First-principles data

DFT-r2SCAN gives TiCo4Ni (F-43m) (remark: doubtful) a volume of the conventional unit cell of 283.2 Å³, a number of formula units Z of 4 and a volume per atom of 11.80 Å³.
DFT-PBE gives HfTiN2 (P4/mmm) a volume of the unit cell of 43.39 Å³, a number of formula units Z of 1 and a volume per atom of 10.85 Å³.
DFT-r2SCAN predicts that Sn2Si4C5Ge (Pmm2) has a unit-cell volume of 162.4 Å³ and a number of formula units Z of 1.
DFT-PBEsol gives InGa3P2Sb2 (Fmm2) a cell volume of 812.8 Å³ and a number of atoms in the cell of 32.